DFT results

compound; space group; theory; remark; result
Al2GaNi2Si; I-42d; r2SCAN; -; net moment per formula unit 0.00 μB
CaTiH5; Imma; r2SCAN+D3(BJ); another spin order may be lower; net moment 1.00 μB/formula unit
Cd2Co3B2; Cmmm; PBEsol; another spin order may be lower; magnetic moment 1.35 μB per formula unit
CuNdP2; I-4m2; PBEsol; another spin order may be lower; total magnetic moment 3.20 μB per formula unit